Computed values

HfTi3P4 in P3m1
functional: r²SCAN
mean Bader charge (Hf): 1.75 e
mean Bader charge (Ti): 1.52 e
mean Bader charge (P): -1.58 e

Ca2TiO4 in No. 62, fluorine incorporated on the oxygen sublattice, 8d: 0.16, 0.54, 0.28
functional: r2SCAN with HSE06 band edges
transition level above valence band (+1/0): 4.51 eV
transition level below conduction band (+1/0): 1.32 eV
transition level above valence band (0/-1): 5.31 eV
transition level below conduction band (0/-1): 0.52 eV